Computed values

At the r²SCAN level, trigonal SrCaCu2Sb2 (P-3m1) shows an E above hull of 0.0 meV/atom, a cohesive energy (E_coh) of 3.61 eV atom⁻¹, a total DOS at the Fermi energy of 0.018 per eV per atom, a band-structure Sommerfeld coefficient γ_band of 0.24 mJ/(mol K²), a density ρ of 5.59 g/cm³ and a formation energy E_f calculated with spin–orbit coupling (SOC) of -0.813 eV atom⁻¹. At the r²SCAN level, tetragonal La4Ge2Bi (I-42d) shows an E above hull of 21 meV/atom, a cohesive energy (E_coh) of 4.69 eV atom⁻¹, a total DOS at the Fermi energy of 0.66 per eV per atom, a band-structure Sommerfeld coefficient γ_band of 10.92 mJ/(mol K²), a density ρ of 6.89 g/cm³ and a formation energy E_f calculated with spin–orbit coupling (SOC) of -1.008 eV atom⁻¹. At the r²SCAN level, rhombohedral Ca3Ni7Ag2 (R-3m) shows an E above hull of 73 meV/atom, a cohesive energy (E_coh) of 3.79 eV atom⁻¹, a total DOS at the Fermi energy of 0.65 per eV per atom, a band-structure Sommerfeld coefficient γ_band of 18.2 mJ/(mol K²) and a density ρ of 6.68 g/cm³. According to r²SCAN, ErCuAl (P-62m) has an E above hull of 0.0 meV/atom, a total DOS at the Fermi energy of 0.58 per eV per atom, a band-structure Sommerfeld coefficient γ_band of 4.08 mJ/(mol K²) and a density ρ of 7.76 g/cm³.